Simulation summary

We ran HSE06 on Al vacancy in Al2MoO6 (P42/mnm) (remark: further charges may be stable) and found that its (+/3-) charge transition level above the VBM is 0.75 eV and its (+/3-) charge transition level below the CBM is 1.46 eV.
We ran r2SCAN+rVV10 on C$_{12}$H$_{14}$Cl$_2$N$_2$ (Pnnm) and found that its heat of formation is -0.13 eV/atom.
When the $\mathrm{N_{Se}}$ defect in CdGa$_4$As$_4$Se (R3m) (defect formation energy minimized over growth conditions) is calculated with r2SCAN with HSE06 band edges, the E$_f$(q = 0, E$_F$ = E$_{VBM}$) is 1.95 eV and the E$_f$(q = -1, E$_F$ = E$_{VBM}$) is 1.99 eV.
When a sheet of BeTlSbCl6 (P3) (2 layers) is calculated with EV93, the orientationally averaged effective hole mass (harmonic average) is 5.329 mₑ.